Simulation summary

Q: What does r2SCAN give for beryllium monosulfide (space group P6₃mc)?
A: The polaron-renormalized electron effective mass is 0.66 m_e.